Calculated properties

monoclinic Sc₂TmK₃O₆ (C2/m) | DFT (r2SCAN) | electron effective mass: 0.79 m_0
triclinic Pd₄Ni₂Co₆Fe₃ (P1) | PET-OMat-S (machine-learned potential) | cell volume per atom: 12 A^3/atom
triclinic TiTlRb₂I₆ (P-1) | hybrid DFT (HSE06) | largest magnitude of the magnetisation integrated over one Ti-centred atomic sphere: 0.93 μB
orthorhombic Be₂ZnS₃ (Fdd2) | hybrid DFT (HSE06) | computed VBM–CBM gap: 4.1 eV
monoclinic IrPdBi₂O₈ (P2/m) | DFT (r2SCAN) | occupation n_5d per Ir atom: 6.4 | Ir 5d-band center vs. EF (occupied states): -4.34 eV | occupation n_2p per O atom: 4.9 | O 2p-band center vs. EF (occupied states): -3.88 eV
monoclinic Al₄Sc₂Sr₆O₁₅ (C2) | DFT (r2SCAN) (remark: signs depend on the cell's orientation) | piezoelectric constant d34: 1.2 pC/N | piezoelectric constant d36: 1.8 pC/N
2L-NbS₂ | r2SCAN+rVV10 | kn: 76.7 GPa/nm | interfacial shear stiffness: 24.5 GPa/nm | vertical distance between the layers' facing surface atoms: 2.92 Å
monoclinic Ga₂O₃, +2% uniaxial strain along [010] | evGW0@r2SCAN | computed smallest direct gap: 4.615 eV [expt.: unstrained Ga2O3 (β, C2/m): smallest direct gap 4.9 eV (ARPES)]
tetragonal AgRh₂Zr (P4/mmm) | DFT (r2SCAN) | D(E) averaged from about 0.2 eV below to about 0.2 eV above EF: 0.857 states/eV per atom | average Fermi velocity: 3.105 10⁵ m/s
tetragonal AmRb₂O₄ (I4/mmm) | DFT (r2SCAN) (remark: One compound that might be among its lowest competing phases, Rb8Am9O31 (structure by analogy, space group Pbcn, with 192 atoms in its primitive cell), went uncalculated, so the energy above the hull may be too low) | energy above the hull (EAH): 0.0 meV/atom
tetragonal BiPt₂Pd₉ (P4/mmm) | DFT (r2SCAN) | cell volume per atom: 16 A^3/atom
Fr2TlAgI6 (Fm-3m) | r2SCAN+rVV10 | electronic density of states at the Fermi level N(EF): 0.28 per eV per atom